1. Mn6GaSn2Si3 (Cmmm, no. 65): MACE-MPA-0 (machine-learned potential) volume of the conventional unit cell (24 atoms) 334.2 Å³
2. LiMgPdSn-type MnFeCoSi: PBE unit-cell volume 175.7 Å³, number of atoms in the cell 16
3. SrGeN2 (P21/c, no. 14): PBEsol unit cell volume 240.3 Å³, number of atoms in the cell 16
4. LaYMn2Co2P4 (C222, no. 21): PBEsol unit-cell volume 288.3 Å³, number of atoms in the cell 20
5. NaHoTe2 (R-3m, no. 166): r2SCAN+rVV10 volume of the unit cell (hexagonal axes) 369.0 Å³, number of atoms in the cell 12
6. FeSi-type CoSi: r2SCAN unit cell volume 84.24 Å³, number of atoms in the cell 8
7. ordered Sc0.25Ga0.75N (Cm, no. 8): HSE06 cell volume V 193.8 Å³, number of atoms in the cell 16, volume per atom 12.11 Å³
8. CsNaB2Cl8 (P-3, no. 147): r2SCAN+rVV10 unit cell volume (12 atoms) 293.3 Å³
9. URhSi5 (P4/mmm, no. 123): HSE06 conventional cell volume (Z = 1) 109.2 Å³
10. InAl2F9 (P321, no. 150): r2SCAN unit-cell volume (12 atoms) 146.6 Å³
11. Nb3Rh (Pm-3n, no. 223): PBEsol cell volume (8 atoms) 133.1 Å³
12. Ca4Zn (I4/mmm, no. 139): optB88-vdW cell volume 350.0 Å³, number of formula units Z 2, volume per atom 35.00 Å³
13. K2AgCuTe2 (P-6m2): r2SCAN unit-cell volume (6 atoms) 182.7 Å³
14. Sr2TeSe (R-3m, no. 166): r2SCAN+rVV10 unit cell volume (hexagonal axes) 403.2 Å³, number of formula units Z 3
15. C4H7I2NS2 (Cc, no. 9): HSE06 volume of the conventional unit cell (Z = 4) 1176 Å³
16. SiGe5N8 (Pm): PET-OMAD-S (machine-learned potential) unit cell volume (14 atoms) 168.5 Å³, volume per atom 12.04 Å³
17. SnHfMoS6 (P3m1, no. 156): r2SCAN+rVV10 cell volume V (Z = 1) 188.9 Å³
18. Mn3TeO6 (R-3): r2SCAN+U unit cell volume (hexagonal axes, 60 atoms) 732.6 Å³
19. BaBrI (F-43m, no. 216): PBEsol cell volume V 500.6 Å³, number of atoms in the cell 12, volume per atom 41.72 Å³
20. FeHI (P63/mmc): PBEsol (remark: not the ground state) unit cell volume 110.7 Å³, number of atoms in the cell 6, volume per atom 18.46 Å³
21. NaLiTa2O6 (R32, no. 155): PBEsol unit cell volume (hexagonal axes) 338.9 Å³, number of formula units Z 3, volume per atom 11.30 Å³
22. Al5InSb2As4 (P3m1, no. 156): revTPSS cell volume V (Z = 1) 311.4 Å³
23. PdMg (P4/mmm, no. 123): SevenNet-0 (machine-learned potential) (remark: doubtful: it relaxed to a cell whose proportions differ from the given one's by over 8%) cell volume 32.38 Å³, number of formula units Z 1
24. AuCl (Cmcm): r2SCAN+rVV10 unit-cell volume (Z = 4) 190.1 Å³, volume per atom 23.76 Å³
25. Au5Cu (P-62m, no. 189): r2SCAN unit cell volume 100.2 Å³, number of atoms in the cell 6, volume per atom 16.70 Å³
26. Ag4AlSn (P4/mmm, no. 123): r2SCAN unit cell volume 109.3 Å³, number of atoms in the cell 6
27. AgCu7 (P2/m, no. 10): GFN1-xTB (tight binding) unit cell volume (8 atoms) 117.2 Å³, volume per atom 14.65 Å³
28. cubic perovskite LaAlO3: PBE unit cell volume 55.72 Å³, number of atoms in the cell 5
29. BaCdGeSe4 (Ama2, no. 40): r2SCAN+rVV10 unit cell volume (Z = 4) 833.8 Å³
30. C16 Al2Cu: PBEsol conventional cell volume 173.7 Å³, number of atoms in the cell 12
31. La2Se3 (Pnma, no. 62): MACE-MPA-0+D3(BJ) (machine-learned potential) unit cell volume 547.5 Å³, number of formula units Z 4
32. Ba3P2S8 (R-3m, no. 166): r2SCAN+D3(BJ)-ATM cell volume V (hexagonal axes) 980.4 Å³, number of formula units Z 3